First-principles data

With DFT (r2SCAN), we obtain for LaZrSn in I4/mmm a 5d-projected local density of states at the Fermi level per eV per lanthanum atom of 0.46, a 4f-projected local density of states at the Fermi level per eV per lanthanum atom of 0.039, a 4d-projected local density of states at the Fermi level per eV per zirconium atom of 0.69, a 5s-projected local density of states at the Fermi level per eV per tin atom of 0.004 and a 5p-projected local density of states at the Fermi level per eV per tin atom of 0.094.
Calculations on Mg5SrZn2 in #71 with DFT (r2SCAN) yield a 4d-projected local density of states at the Fermi level per eV per strontium atom of 0.88 and a 3d-projected local density of states at the Fermi level per eV per zinc atom of 0.004.
Calculations on MnRh3 in #221 with DFT (r2SCAN) yield a 3d-projected local density of states at the Fermi level per eV per manganese atom of 0.51 and a 4d-projected local density of states at the Fermi level per eV per rhodium atom of 1.07.
With DFT (r2SCAN), we obtain for Ag2Ba2In in #127 a 5d-projected local density of states at the Fermi level per eV per barium atom of 0.79, a 4d-projected local density of states at the Fermi level per eV per silver atom of 0.035, a 5s-projected local density of states at the Fermi level per eV per indium atom of 0.045 and a 5p-projected local density of states at the Fermi level per eV per indium atom of 1.39.
Calculations on B2FeHf in #62 with DFT (r2SCAN) yield a 5d-projected local density of states at the Fermi level per eV per hafnium atom of 0.33, a 3d-projected local density of states at the Fermi level per eV per iron atom of 0.64 and a 2p-projected local density of states at the Fermi level per eV per boron atom of 0.084.
With DFT (r2SCAN), we obtain for CoGaRhS4 in #91 a 3d-projected local density of states at the Fermi level per eV per cobalt atom of 0.76, a 4s-projected local density of states at the Fermi level per eV per gallium atom of 0.029, a 4p-projected local density of states at the Fermi level per eV per gallium atom of 0.094, a 4d-projected local density of states at the Fermi level per eV per rhodium atom of 0.14 and a 3p-projected local density of states at the Fermi level per eV per sulfur atom of 0.15.
With DFT (r2SCAN), we obtain for Sc2Pt2Ag in P4/mbm a 3d-projected local density of states at the Fermi level per eV per scandium atom of 0.89, a 5d-projected local density of states at the Fermi level per eV per platinum atom of 0.16 and a 4d-projected local density of states at the Fermi level per eV per silver atom of 0.038.
Calculations on AgAu5Pd6 in #10 with DFT (r2SCAN) yield a 4d-projected local density of states at the Fermi level per eV per palladium atom of 0.62, a 4d-projected local density of states at the Fermi level per eV per silver atom of 0.058 and a 5d-projected local density of states at the Fermi level per eV per gold atom of 0.14.